Calculated properties

When Ga<sub>4</sub>Ti<sub>7</sub>O<sub>20</sub> in C2/m, monoclinic is calculated with r2SCAN, the magnetic moment is 0.00 μB/formula unit.